Calculated properties

r²SCAN predicts that orthorhombic CeAuZn (Pnma) has an Au–Zn nearest-neighbor distance of 2.68 Å and a Ce–Au nearest-neighbor distance of 3.12 Å.
r²SCAN predicts that monoclinic CsNaLaF5 (C2/c) has a Na–F nearest-neighbor distance of 2.20 Å, a La–F nearest-neighbor distance of 2.31 Å and a Cs–F nearest-neighbor distance of 2.98 Å.
r2SCAN+U gives triclinic MgCoSn2V3(PO4)6 (P1) a P–O nearest-neighbor distance of 1.50 Å, a V–O nearest-neighbor distance of 1.84 Å, a Co–O nearest-neighbor distance of 2.00 Å, a Mg–O nearest-neighbor distance of 2.02 Å and a Sn–O nearest-neighbor distance of 2.13 Å.
r2SCAN+rVV10 gives trigonal CsYCdCl6 (P312) a Cd–Cl nearest-neighbor distance of 2.63 Å, an Y–Cl nearest-neighbor distance of 2.64 Å and a Cs–Cl nearest-neighbor distance of 3.43 Å.